DFT results

At the r2SCAN level, VTiGe (space group I4/mmm, #139) shows a ρλ figure of merit for c-axis transport of 15.37 10⁻¹⁶ Ω m². At the r2SCAN level, Nb$_{3}$C$_{2}$ (space group R3m, #160) (on the lattice of Zr3C2) shows a ρλ figure of merit for c-axis transport of 17.03 10⁻¹⁶ Ω m². At the PBEsol level, SrRhSb (space group P63/mmc) shows a ρλ figure of merit for c-axis transport of 30.56 10⁻¹⁶ Ω m².